Within PET-MAD-S 1.6 (machine-learned potential), Bi6Sb3AsSe4 (space group P1) is found to have a unit cell volume (Z = 1) of 445.2 Å³.

TaAlCoCu3 (space group R3m) was studied in PBEsol, where its unit cell volume (hexagonal axes, 18 atoms) equals 228.0 Å³.